Q: What does r²SCAN give for Hg2WO5 (P1)?
A: The cell volume is 153.8 Å³ and the number of atoms in the cell is 8.

Q: What does r²SCAN give for intermetallic Ca3Pb (Pm-3m)?
A: The cell volume (Z = 1) is 128.0 Å³.

Q: What does GGA-PBEsol give for cesium lithium arsenide (CsLi2As) (R-3m)?
A: The cell volume (hexagonal axes, Z = 3) is 318.1 Å³.

Q: What does GGA-PBEsol give for iron vanadium silicide (FeVSi2) (P2_1)?
A: The cell volume is 94.54 Å³ and the number of atoms in the cell is 8.

Task: estimate the r²SCAN result for lithium mercury zinc fluoride (LiHgZn2F8) (Cmmm).
Answer: cell volume (Z = 2) 299.5 Å³

Task: estimate the GFN1-xTB (tight binding) result for SiGe7 (P3m1).
Answer: cell volume (8 atoms) 192.1 Å³

Q: What does r²SCAN give for intermetallic BaScCu4 (P6/mmm)?
A: The cell volume is 120.1 Å³, the number of atoms in the cell is 6 and the volume per atom is 20.01 Å³.

Task: estimate the r²SCAN result for fct PtCo.
Answer: cell volume 26.70 Å³, number of formula units Z 1 and volume per atom 13.35 Å³

Task: estimate the vdW-DF3-opt2 result for MgSc2Rh (P4/mmm).
Answer: cell volume (4 atoms) 78.65 Å³

Task: estimate the GGA-PBEsol result for NaCl-type KBr.
Answer: cell volume (Z = 4) 278.0 Å³

Task: estimate the BEEF-vdW result for TiTa2W3 (P2/m).
Answer: cell volume 101.0 Å³ and number of atoms in the cell 6

Q: What does r²SCAN+rVV10 give for HgAuTeI (Pbcm)?
A: The cell volume is 532.3 Å³, the number of formula units Z is 4 and the volume per atom is 33.27 Å³.